{"compound": "B7N6P", "space_group": "I-4m2", "method": "PBEsol", "unit-cell volume (28 atoms) [Å³]": 183.5}